* NbO4V (P2_1/c, no. 14): r2SCAN+U average second-order on-site IFC of Nb atoms 383 N/m, average second-order on-site IFC of V atoms 296 N/m, average second-order on-site IFC of O atoms 202 N/m
* amorphous Si42Nb32Ge26 oxide: r2SCAN+rVV10 (remark: a learned potential made the glass; the cells have voids; this method failed its lab check; its conductivities tend to be low) harmonic Allen-Feldman heat conductivity at 300 K 0.651 W/m·K, 300 K thermal diffusivity 0.364 mm²/s
* ordered Hf0.5Zr0.5Ni2In (P-6m2, no. 187): r2SCAN Fermi-level density of states g(E_F) in the presence of SOC 0.61 per eV per atom
* Al3Hf2Pd (R-3m, no. 166): r2SCAN mass density 8.915 g/cm^3, mean nearest-neighbour (NN) spacing 2.733 Å, lattice parameter along the a axis 5.291 Å, c-axis length 12.54 Å, average of the 6 shortest interatomic distances from the Pd site 2.589 Å